Calculations on H2V2O5 (space group C2/m) (+2.4% biaxial strain in the (001) plane) with PBEsol+DMFT yield a largest lasting moment of a d shell in the paramagnet of 0.952 μB, a largest instantaneous moment of a d shell of 1.562 μB and a mass enhancement of the quasiparticles of 5.582.

With PBEsol+DMFT, we obtain for BaLaFeTaO6 (space group I-4) (-2.4% uniaxial strain along [100]) a largest lasting moment of a d shell in the paramagnet of 3.807 μB and a largest instantaneous moment of a d shell of 3.837 μB.